Simulation summary

When Ag8Sn3 [C2/m] is calculated with DFT-r2SCAN, the Drude plasma energy ħΩ_p is 6.00 eV, the rms electron group velocity at EF is 9.24 ×10⁵ m/s, the figure of merit ρ0λ is 13.5 ×10⁻¹⁶ Ω m², the smallest principal plasma frequency is 4.80 eV, the ωp,max is 6.71 eV and the ρλ product along the best axis is 10.9 ×10⁻¹⁶ Ω m².

We ran r²SCAN+rVV10 on Rb2CoMnS4 [Fddd] and found that its Drude plasma energy ħΩ_p is 0.28 eV, its rms electron group velocity at EF is 0.89 ×10⁵ m/s, its figure of merit ρ0λ is 634 ×10⁻¹⁶ Ω m², its smallest principal plasma frequency is 0.18 eV, its ωp,max is 0.39 eV and its ρλ product along the best axis is 366 ×10⁻¹⁶ Ω m².

We ran r²SCAN+rVV10 on Cs3Am2Cl8 [P-1] and found that its Drude plasma energy ħΩ_p is 0.29 eV, its rms electron group velocity at EF is 0.44 ×10⁵ m/s, its figure of merit ρ0λ is 282 ×10⁻¹⁶ Ω m², its smallest principal plasma frequency is 0.03 eV, its ωp,max is 0.49 eV and its ρλ product along the best axis is 95.7 ×10⁻¹⁶ Ω m².

When La3MgCo8 [P3m1] is calculated with DFT-r2SCAN, the Drude plasma energy ħΩ_p is 1.77 eV, the rms electron group velocity at EF is 1.78 ×10⁵ m/s, the figure of merit ρ0λ is 30.2 ×10⁻¹⁶ Ω m², the smallest principal plasma frequency is 0.85 eV, the ωp,max is 2.08 eV and the ρλ product along the best axis is 22.3 ×10⁻¹⁶ Ω m².

We ran DFT-r2SCAN on YAg4Zn2 [I4/mmm] and found that its Drude plasma energy ħΩ_p is 5.35 eV, its rms electron group velocity at EF is 6.52 ×10⁵ m/s, its figure of merit ρ0λ is 12.2 ×10⁻¹⁶ Ω m², its smallest principal plasma frequency is 5.17 eV, its ωp,max is 5.45 eV and its ρλ product along the best axis is 11.7 ×10⁻¹⁶ Ω m².

We ran DFT-r2SCAN on β′-AgZn and found that its Drude plasma energy ħΩ_p is 9.71 eV, its rms electron group velocity at EF is 15.4 ×10⁵ m/s and its figure of merit ρ0λ is 8.12 ×10⁻¹⁶ Ω m².

When V5Mo5Cr2 [C2/m] is calculated with DFT-r2SCAN, the Drude plasma energy ħΩ_p is 4.72 eV, the rms electron group velocity at EF is 4.30 ×10⁵ m/s, the figure of merit ρ0λ is 10.4 ×10⁻¹⁶ Ω m², the smallest principal plasma frequency is 4.14 eV, the ωp,max is 5.14 eV and the ρλ product along the best axis is 9.21 ×10⁻¹⁶ Ω m².

When CrCoRu2 [P4/mmm] is calculated with DFT-r2SCAN, the Drude plasma energy ħΩ_p is 6.11 eV, the rms electron group velocity at EF is 4.53 ×10⁵ m/s, the figure of merit ρ0λ is 6.51 ×10⁻¹⁶ Ω m², the smallest principal plasma frequency is 5.43 eV, the ωp,max is 6.43 eV and the ρλ product along the best axis is 5.96 ×10⁻¹⁶ Ω m².

When Ca3Zn2Sb4 [C2/m] is calculated with r²SCAN+rVV10, the Drude plasma energy ħΩ_p is 1.74 eV, the rms electron group velocity at EF is 4.35 ×10⁵ m/s, the figure of merit ρ0λ is 75.6 ×10⁻¹⁶ Ω m², the smallest principal plasma frequency is 0.85 eV, the ωp,max is 2.18 eV and the ρλ product along the best axis is 51.5 ×10⁻¹⁶ Ω m².

We ran DFT-r2SCAN on Ba6Ni25S27 [Pm-3m] and found that its Drude plasma energy ħΩ_p is 1.28 eV, its rms electron group velocity at EF is 1.22 ×10⁵ m/s, its figure of merit ρ0λ is 41.4 ×10⁻¹⁶ Ω m² and its degree of spin polarization of the current is -28 %.

When MgCoNi [Amm2] is calculated with DFT-r2SCAN, the Drude plasma energy ħΩ_p is 4.76 eV, the rms electron group velocity at EF is 4.35 ×10⁵ m/s, the figure of merit ρ0λ is 11.2 ×10⁻¹⁶ Ω m², the smallest principal plasma frequency is 4.48 eV, the ωp,max is 4.94 eV and the ρλ product along the best axis is 9.79 ×10⁻¹⁶ Ω m².

We ran DFT-r2SCAN on TaVSb4 [Cm] and found that its Drude plasma energy ħΩ_p is 1.25 eV, its rms electron group velocity at EF is 2.93 ×10⁵ m/s, its figure of merit ρ0λ is 96.3 ×10⁻¹⁶ Ω m², its smallest principal plasma frequency is 0.99 eV, its ωp,max is 1.44 eV and its ρλ product along the best axis is 78.2 ×10⁻¹⁶ Ω m².

We ran DFT-r2SCAN on NiRhP6 [C2/m] and found that its Drude plasma energy ħΩ_p is 2.22 eV, its rms electron group velocity at EF is 2.75 ×10⁵ m/s, its figure of merit ρ0λ is 29.1 ×10⁻¹⁶ Ω m², its smallest principal plasma frequency is 1.81 eV, its ωp,max is 2.46 eV and its ρλ product along the best axis is 23.0 ×10⁻¹⁶ Ω m².

We ran DFT-r2SCAN on Sc4CuC2Sb [P-6m2] and found that its Drude plasma energy ħΩ_p is 4.03 eV, its rms electron group velocity at EF is 5.59 ×10⁵ m/s, its figure of merit ρ0λ is 19.6 ×10⁻¹⁶ Ω m², its smallest principal plasma frequency is 1.05 eV, its ωp,max is 4.88 eV and its ρλ product along the best axis is 13.6 ×10⁻¹⁶ Ω m².

We ran DFT-r2SCAN on La6Co3Cu [P21/m] and found that its Drude plasma energy ħΩ_p is 1.50 eV, its rms electron group velocity at EF is 2.00 ×10⁵ m/s, its figure of merit ρ0λ is 48.2 ×10⁻¹⁶ Ω m², its smallest principal plasma frequency is 1.10 eV, its ωp,max is 1.78 eV and its ρλ product along the best axis is 35.8 ×10⁻¹⁶ Ω m².

We ran DFT-r2SCAN on Zr6WGa2 [P-62m] and found that its Drude plasma energy ħΩ_p is 2.85 eV, its rms electron group velocity at EF is 3.33 ×10⁵ m/s, its figure of merit ρ0λ is 20.6 ×10⁻¹⁶ Ω m², its smallest principal plasma frequency is 2.34 eV, its ωp,max is 3.67 eV and its ρλ product along the best axis is 12.3 ×10⁻¹⁶ Ω m².